Crystal, Space group, Theory, Spin polarization P at the Fermi energy [%]
tetragonal YIrC, P4₂/mmc, r2SCAN, 6
double perovskite Ca₂NiOsO₆, -, r2SCAN+U, -100